[r2SCAN + spin-orbit coupling] La3Mg2Sb3O14 (space group No. 166), electron transport: maximum PF/τ at 300 K = 2.7 ×10¹⁰ W/(m K² s), maximum PF/τ at 600 K = 7.3 ×10¹⁰ W/(m K² s), maximum PF/τ at 900 K = 13 ×10¹⁰ W/(m K² s)
[r2SCAN + spin-orbit coupling] CaSn(AsO4)2 (space group C2/m), holes: maximum PF/τ at 300 K = 14 ×10¹⁰ W/(m K² s), maximum PF/τ at 600 K = 22 ×10¹⁰ W/(m K² s), maximum PF/τ at 900 K = 25 ×10¹⁰ W/(m K² s)
[HSE06 + spin-orbit coupling] Ca3(BO3)2 (space group R-3c), holes: maximum PF/τ at 300 K = 15 ×10¹⁰ W/(m K² s), maximum PF/τ at 600 K = 29 ×10¹⁰ W/(m K² s), maximum PF/τ at 900 K = 36 ×10¹⁰ W/(m K² s)
[HSE06 + spin-orbit coupling] CdSb2 (space group I4122), electrons: maximum PF/τ at 300 K with a Seebeck coefficient of at least 100 μV/K in magnitude = 2.1 ×10¹⁰ W/(m K² s), maximum PF/τ at 600 K with a Seebeck coefficient of at least 100 μV/K in magnitude = 9.5 ×10¹⁰ W/(m K² s), maximum PF/τ at 900 K with a Seebeck coefficient of at least 100 μV/K in magnitude = 19 ×10¹⁰ W/(m K² s)
[r2SCAN + spin-orbit coupling] CdZnTe2 (space group No. 122), electron transport: maximum PF/τ at 300 K = 1.2 ×10¹⁰ W/(m K² s), maximum PF/τ at 600 K = 3.3 ×10¹⁰ W/(m K² s), maximum PF/τ at 900 K = 8.0 ×10¹⁰ W/(m K² s)
[HSE06 + spin-orbit coupling] TaO(AsO4) (space group No. 85), holes: maximum PF/τ at 300 K = 24 ×10¹⁰ W/(m K² s), maximum PF/τ at 600 K = 38 ×10¹⁰ W/(m K² s), maximum PF/τ at 900 K = 45 ×10¹⁰ W/(m K² s)
[HSE06 + spin-orbit coupling] GaMoO4F (space group No. 129), holes: maximum PF/τ at 300 K with a Seebeck coefficient of at least 100 μV/K in magnitude = 6.4 ×10¹⁰ W/(m K² s)
[r2SCAN + spin-orbit coupling] Sr3Ag2Sc2O5S2 (space group No. 139), electron transport: maximum PF/τ at 300 K = 2.9 ×10¹⁰ W/(m K² s), maximum PF/τ at 600 K = 6.6 ×10¹⁰ W/(m K² s), maximum PF/τ at 900 K = 9.7 ×10¹⁰ W/(m K² s)
[r2SCAN + spin-orbit coupling] Rb2AgNbS4 (space group No. 70), electron transport: maximum PF/τ at 300 K = 13 ×10¹⁰ W/(m K² s), maximum PF/τ at 600 K = 15 ×10¹⁰ W/(m K² s), maximum PF/τ at 900 K = 16 ×10¹⁰ W/(m K² s)
[r2SCAN + spin-orbit coupling] DyPdSb (space group P63mc), electrons (remark: The undoped crystal's own electrons and holes change the coefficient by 10 μV/K or more up to 10²¹ per cm³ at 300 K, up to 10²¹ at 600 K and up to 10²¹ at 900 K, and the second set's often at heavier doping and lower temperature too. Those values hang on the overlap, and on giving electrons and holes the same relaxation time. In the DFT code and without spin-orbit coupling, HSE06 gives these bands no gap): maximum PF/τ at 300 K = 7.5 ×10¹⁰ W/(m K² s), maximum PF/τ at 600 K = 21 ×10¹⁰ W/(m K² s), maximum PF/τ at 900 K = 28 ×10¹⁰ W/(m K² s)
[r2SCAN + spin-orbit coupling] ScSbSe3 (space group No. 11), electron transport (remark: The undoped crystal's own electrons and holes change the coefficient by 10 μV/K or more up to 10¹⁹ per cm³ at 900 K, and the second set's often at heavier doping and lower temperature too. Those values hang on the gap, and on giving electrons and holes the same relaxation time. r2SCAN usually makes a gap too narrow. HSE06 gives these bands a gap of 1.08 eV): maximum PF/τ at 300 K = 6.3 ×10¹⁰ W/(m K² s), maximum PF/τ at 600 K = 13 ×10¹⁰ W/(m K² s), maximum PF/τ at 900 K = 20 ×10¹⁰ W/(m K² s)
[HSE06 + spin-orbit coupling] C8HCsN4O2 (space group No. 2), holes: maximum PF/τ at 300 K = 10 ×10¹⁰ W/(m K² s), maximum PF/τ at 600 K = 17 ×10¹⁰ W/(m K² s), maximum PF/τ at 900 K = 19 ×10¹⁰ W/(m K² s)